First-principles data

HSE06 run on Rb2TlZrOF5 (I4mm) finished: computed VBM–CBM gap = 5.24 eV
HSE06 run on strontium platinum oxide (Sr4PtO6) (R-3c) finished: computed VBM–CBM gap = 3.96 eV
PBEsol+D3(BJ) run on RbLiSO4 (F-43m) finished: computed VBM–CBM gap = 5.15 eV
HSE06 run on potassium calcium mercury fluoride (K3CaHg2F9) (P-3m1) finished: computed VBM–CBM gap = 3.96 eV
PBEsol+DMFT run on lutetium copper oxide (LuCuO3) (R-3c), lattice parameters set to LaCuO3 values finished: computed VBM–CBM gap = 0.00 eV
HSE06 run on 211 MAX phase Zr2AlC finished: computed VBM–CBM gap = 0.00 eV
LDA run on In2Ga3As3Sb2 (Imm2) finished: computed VBM–CBM gap = 0.00 eV
PBEsol+DMFT run on manganese chromium sulfide (Mn2CrS6) (C2/m) finished: computed VBM–CBM gap = 0.00 eV